Simulation summary

We ran MACE-MPA-0 (machine-learned potential) on Mn3Cu3CdAl5 in P4mm and found that its cell volume V (Z = 1) is 163.5 Å³.
When Pd₂La₂O₇ in Fd3̄m is calculated with r2SCAN, the cell volume V is 1160 Å³, the number of atoms in the cell is 88 and the volume per atom is 13.18 Å³.
We ran r2SCAN+rVV10 on ZnGa2Te2Se2 in C2 and found that its cell volume V is 377.9 Å³ and its number of formula units Z is 2.
When Mg₂CaS₃ in P3̄m1 is calculated with PBEsol+D3, the cell volume (Z = 1) is 113.5 Å³.
When ZrTi3Au4In8 in I4/mmm is calculated with PBEsol, the cell volume V is 608.3 Å³, the number of formula units Z is 2 and the volume per atom is 19.01 Å³.
When HfY₄N₅ in I4 is calculated with r2SCAN, the unit cell volume is 277.8 Å³, the number of formula units Z is 2 and the volume per atom is 13.89 Å³.
We ran HISS on TiNb2WCo2 in I4mm and found that its cell volume V is 350.2 Å³ and its number of atoms in the cell is 24.
When layered perovskite Ta₂SrLi₂O₇ in I4/mmm is calculated with HSE06, the unit cell volume is 284.4 Å³, the number of formula units Z is 2 and the volume per atom is 11.85 Å³.
We ran r2SCAN+rVV10 on CsPrZnSeS2 in Pnma and found that its unit cell volume is 728.4 Å³ and its number of formula units Z is 4.
When β-Sn₃N₄ is calculated with PBEsol, the unit cell volume is 232.1 Å³ and the number of formula units Z is 2.
When Li2Ag2Sn2Sb3As in Fmm2 is calculated with PBE, the volume of the conventional unit cell is 1088 Å³ and the number of atoms in the cell is 40.
When GaTi₂O in R3m is calculated with MACE-MPA-0 (machine-learned potential), the unit cell volume (hexagonal axes) is 154.0 Å³ and the number of formula units Z is 3.